Calculations on LaPd6Au5 (space group Immm) with r2SCAN yield a principal EFG component Vzz at the La site of 7.53 ×10²¹ V/m², a (Vxx − Vyy)/Vzz at the La site of 0.51, an absolute value of eQV_zz/h at the lanthanum nucleus of 37.5 MHz and a max. NQR freq. (La) of 7.82 MHz.
With r2SCAN+rVV10, we obtain for C8H6CdCl2N4 (space group Cmcm, no. 63) a principal EFG component Vzz at the Cd site of -5.59 ×10²¹ V/m², a (Vxx − Vyy)/Vzz at the Cd site of 0.07, a principal EFG component Vzz at the Cl site of -7.29 ×10²¹ V/m², a (Vxx − Vyy)/Vzz at the Cl site of 0.25, an absolute value of eQV_zz/h at the chlorine nucleus of 14.4 MHz and a max. NQR freq. (Cl) of 7.27 MHz.
Calculations on AuCa8Ga2 (space group C2/m, no. 12) with r2SCAN yield a principal EFG component Vzz at the Ga site of -5.02 ×10²¹ V/m², a (Vxx − Vyy)/Vzz at the Ga site of 0.58, an absolute value of eQV_zz/h at the gallium nucleus of 20.8 MHz and a max. NQR freq. (Ga) of 10.9 MHz.
Calculations on Ba3In2Pt (space group C2/c, no. 15) with r2SCAN yield a principal EFG component Vzz at the In site of -10.1 ×10²¹ V/m², a (Vxx − Vyy)/Vzz at the In site of 0.31, an absolute value of eQV_zz/h at the indium nucleus of 188 MHz and a max. NQR freq. (In) of 31.1 MHz.
Calculations on Au3Ga4La2Pd (space group P-4m2, no. 115) with r2SCAN yield a principal EFG component Vzz at the La site of 4.88 ×10²¹ V/m², a (Vxx − Vyy)/Vzz at the La site of 0.03, an absolute value of eQV_zz/h at the lanthanum nucleus of 24.3 MHz, a max. NQR freq. (La) of 5.21 MHz, a principal EFG component Vzz at the Pd site of 3.14 ×10²¹ V/m² and a (Vxx − Vyy)/Vzz at the Pd site of 0.00.
With r2SCAN+rVV10, we obtain for CsS2SeSn (space group P-1, no. 2) a principal EFG component Vzz at the Se site of 48.9 ×10²¹ V/m² and a (Vxx − Vyy)/Vzz at the Se site of 0.97.
With r2SCAN, we obtain for BiPd6Sn (space group P4/mmm, no. 123) a principal EFG component Vzz at the Sn site of -2.10 ×10²¹ V/m², a (Vxx − Vyy)/Vzz at the Sn site of 0.00, a principal EFG component Vzz at the Bi site of 9.43 ×10²¹ V/m², a (Vxx − Vyy)/Vzz at the Bi site of 0.00, an absolute value of eQV_zz/h at the bismuth nucleus of 96.2 MHz and a max. NQR freq. (Bi) of 16.0 MHz.
Calculations on AuCu3-type YIn3 (space group Pm-3m) with r2SCAN yield a principal EFG component Vzz at the Y site of 0.00 ×10²¹ V/m², a principal EFG component Vzz at the In site of 11.9 ×10²¹ V/m², a (Vxx − Vyy)/Vzz at the In site of 0.00, an absolute value of eQV_zz/h at the indium nucleus of 222 MHz and a max. NQR freq. (In) of 37.1 MHz.
Calculations on AsGeTe3 (space group P-31m, no. 162) with r2SCAN+rVV10 yield a principal EFG component Vzz at the Ge site of -5.36 ×10²¹ V/m², a (Vxx − Vyy)/Vzz at the Ge site of 0.00, an absolute value of eQV_zz/h at the germanium nucleus of 25.4 MHz, a max. NQR freq. (Ge) of 4.23 MHz, a principal EFG component Vzz at the As site of 3.45 ×10²¹ V/m² and a (Vxx − Vyy)/Vzz at the As site of 0.00.
With r2SCAN, we obtain for AgGaMg3 (space group C2/m, no. 12) a principal EFG component Vzz at the Ag site of -1.71 ×10²¹ V/m², a (Vxx − Vyy)/Vzz at the Ag site of 0.09, a principal EFG component Vzz at the Ga site of 2.62 ×10²¹ V/m², a (Vxx − Vyy)/Vzz at the Ga site of 0.73, an absolute value of eQV_zz/h at the gallium nucleus of 10.8 MHz and a max. NQR freq. (Ga) of 5.87 MHz.
Calculations on Cu3Mg2O6Sb (space group R-3c, no. 167) with r2SCAN yield a principal EFG component Vzz at the Cu site of -8.24 ×10²¹ V/m², a (Vxx − Vyy)/Vzz at the Cu site of 0.09, an absolute value of eQV_zz/h at the copper nucleus of 43.8 MHz, a max. NQR freq. (Cu) of 21.9 MHz, a principal EFG component Vzz at the Mg site of 0.98 ×10²¹ V/m² and a (Vxx − Vyy)/Vzz at the Mg site of 0.00.
With r2SCAN, we obtain for Hf4Zn2In5 (space group P2/m) a principal EFG component Vzz at the Zn site of -1.37 ×10²¹ V/m², a (Vxx − Vyy)/Vzz at the Zn site of 0.85, an absolute value of eQV_zz/h at the zinc nucleus of 4.04 MHz and a max. NQR freq. (Zn) of 1.10 MHz.
Calculations on NbPtZn (space group Immm, no. 71) with r2SCAN yield a principal EFG component Vzz at the Nb site of -2.09 ×10²¹ V/m², an absolute value of eQV_zz/h at the niobium nucleus of 16.2 MHz, a max. NQR freq. (Nb) of 2.56 MHz, a principal EFG component Vzz at the Zn site of -2.77 ×10²¹ V/m² and a (Vxx − Vyy)/Vzz at the Zn site of 0.37.
With r2SCAN+rVV10, we obtain for CeK2LaTe4 (space group P2/m, no. 10) a principal EFG component Vzz at the La site of 1.81 ×10²¹ V/m², a (Vxx − Vyy)/Vzz at the La site of 0.15, an absolute value of eQV_zz/h at the lanthanum nucleus of 9.01 MHz and a max. NQR freq. (La) of 1.93 MHz.
With r2SCAN, we obtain for Gd5I3O10Te2 (space group C2/m, no. 12) a principal EFG component Vzz at the Te site of -46.1 ×10²¹ V/m² and a (Vxx − Vyy)/Vzz at the Te site of 0.18.
With r2SCAN+rVV10, we obtain for AgICl5 (space group P-1) a principal EFG component Vzz at the I site of -172 ×10²¹ V/m², a (Vxx − Vyy)/Vzz at the I site of 0.01, an absolute value of eQV_zz/h at the iodine nucleus of 2859 MHz and a max. NQR freq. (I) of 858 MHz.
With r2SCAN, we obtain for GaHfTa2N2 (space group P63/mmc) a principal EFG component Vzz at the N site of -0.12 ×10²¹ V/m², a (Vxx − Vyy)/Vzz at the N site of 0.00, an absolute value of eQV_zz/h at the nitrogen nucleus of 0.059 MHz and a max. NQR freq. (N) of 0.044 MHz.
With r2SCAN, we obtain for Ca4Cu3Ga (space group Pmm2, no. 25) a principal EFG component Vzz at the Ga site of 4.27 ×10²¹ V/m², a (Vxx − Vyy)/Vzz at the Ga site of 0.46, an absolute value of eQV_zz/h at the gallium nucleus of 17.6 MHz and a max. NQR freq. (Ga) of 9.13 MHz.
Calculations on B4CoMg (space group Pbam, no. 55) with r2SCAN yield a principal EFG component Vzz at the Mg site of -0.42 ×10²¹ V/m², a (Vxx − Vyy)/Vzz at the Mg site of 0.09, an absolute value of eQV_zz/h at the magnesium nucleus of 2.02 MHz, a max. NQR freq. (Mg) of 0.604 MHz, a principal EFG component Vzz at the Co site of 8.06 ×10²¹ V/m² and a (Vxx − Vyy)/Vzz at the Co site of 0.25.
Calculations on C3Mo2Tm2 (space group C2/m, no. 12) with r2SCAN yield a principal EFG component Vzz at the Mo site of -9.53 ×10²¹ V/m², a (Vxx − Vyy)/Vzz at the Mo site of 0.21, an absolute value of eQV_zz/h at the molybdenum nucleus of 5.07 MHz and a max. NQR freq. (Mo) of 1.51 MHz.
With r2SCAN+rVV10, we obtain for As2Ba6PTe (space group P2_1/c, no. 14) a principal EFG component Vzz at the As site of -4.84 ×10²¹ V/m², a (Vxx − Vyy)/Vzz at the As site of 0.96, an absolute value of eQV_zz/h at the arsenic nucleus of 36.4 MHz, a max. NQR freq. (As) of 20.8 MHz, a principal EFG component Vzz at the P site of 2.40 ×10²¹ V/m² and a (Vxx − Vyy)/Vzz at the P site of 0.38.
With r2SCAN, we obtain for BCaFe2Si2 (space group P4/mmm, no. 123) a principal EFG component Vzz at the Ca site of -2.09 ×10²¹ V/m², a (Vxx − Vyy)/Vzz at the Ca site of 0.00, an absolute value of eQV_zz/h at the calcium nucleus of 2.06 MHz, a max. NQR freq. (Ca) of 0.441 MHz, a principal EFG component Vzz at the Fe site of 3.91 ×10²¹ V/m² and a (Vxx − Vyy)/Vzz at the Fe site of 0.60.
Calculations on Ba4LaMn3O12 (space group R-3m) with r2SCAN+U yield a principal EFG component Vzz at the La site of -14.9 ×10²¹ V/m², a (Vxx − Vyy)/Vzz at the La site of 0.00, an absolute value of eQV_zz/h at the lanthanum nucleus of 74.2 MHz and a max. NQR freq. (La) of 15.9 MHz.
With r2SCAN, we obtain for Ga2SbZr5 (space group I4/mcm, no. 140) a principal EFG component Vzz at the Ga site of -4.82 ×10²¹ V/m², a (Vxx − Vyy)/Vzz at the Ga site of 0.86, an absolute value of eQV_zz/h at the gallium nucleus of 19.9 MHz, a max. NQR freq. (Ga) of 11.1 MHz, a principal EFG component Vzz at the Sb site of 2.92 ×10²¹ V/m² and a (Vxx − Vyy)/Vzz at the Sb site of 0.00.
Calculations on Ba2CoRuO6 (space group C2/m) with r2SCAN+U yield a principal EFG component Vzz at the Ru site of 3.55 ×10²¹ V/m², a (Vxx − Vyy)/Vzz at the Ru site of 0.50, an absolute value of eQV_zz/h at the ruthenium nucleus of 39.5 MHz and a max. NQR freq. (Ru) of 11.3 MHz.
Calculations on Na2NiSSe (space group Cmc2_1, no. 36) with r2SCAN yield a principal EFG component Vzz at the S site of -6.20 ×10²¹ V/m², a (Vxx − Vyy)/Vzz at the S site of 0.34, an absolute value of eQV_zz/h at the sulfur nucleus of 10.4 MHz and a max. NQR freq. (S) of 5.30 MHz.
Calculations on Au2Ga3La (space group C2/m, no. 12) with r2SCAN yield a principal EFG component Vzz at the La site of 5.42 ×10²¹ V/m², an absolute value of eQV_zz/h at the lanthanum nucleus of 27.0 MHz and a max. NQR freq. (La) of 5.78 MHz.
With r2SCAN, we obtain for GaLaRh (space group P4/nmm, no. 129) a principal EFG component Vzz at the La site of -5.31 ×10²¹ V/m², a (Vxx − Vyy)/Vzz at the La site of 0.00, an absolute value of eQV_zz/h at the lanthanum nucleus of 26.4 MHz, a max. NQR freq. (La) of 5.66 MHz, a principal EFG component Vzz at the Rh site of 1.78 ×10²¹ V/m² and a (Vxx − Vyy)/Vzz at the Rh site of 0.00.
Calculations on scheelite-type AgIO4 with r2SCAN yield a principal EFG component Vzz at the Ag site of 0.111 ×10²¹ V/m², a (Vxx − Vyy)/Vzz at the Ag site of 0.00, a principal EFG component Vzz at the I site of 0.46 ×10²¹ V/m², a (Vxx − Vyy)/Vzz at the I site of 0.00, an absolute value of eQV_zz/h at the iodine nucleus of 7.72 MHz and a max. NQR freq. (I) of 2.32 MHz.
With r2SCAN, we obtain for SiSr3Zn3 (space group C2/m, no. 12) a principal EFG component Vzz at the Si site of 1.13 ×10²¹ V/m² and a (Vxx − Vyy)/Vzz at the Si site of 0.42.
With r2SCAN, we obtain for Hf2Sb3Zn (space group P-4m2, no. 115) a principal EFG component Vzz at the Hf site of 2.38 ×10²¹ V/m², a (Vxx − Vyy)/Vzz at the Hf site of 0.25, an absolute value of eQV_zz/h at the hafnium nucleus of 194 MHz, a max. NQR freq. (Hf) of 41.2 MHz, a principal EFG component Vzz at the Zn site of -1.03 ×10²¹ V/m² and a (Vxx − Vyy)/Vzz at the Zn site of 0.00.
With r2SCAN, we obtain for AmVO4 (space group Fddd) a principal EFG component Vzz at the V site of -3.96 ×10²¹ V/m², a (Vxx − Vyy)/Vzz at the V site of 0.30, an absolute value of eQV_zz/h at the vanadium nucleus of 4.98 MHz, a max. NQR freq. (V) of 1.06 MHz, a principal EFG component Vzz at the O site of 2.08 ×10²¹ V/m² and a (Vxx − Vyy)/Vzz at the O site of 0.70.